First-principles data

## trigonal K2Fe2O(BO3)2 (No. 150)
r2SCAN+U results
Curie–Weiss θ: -582 K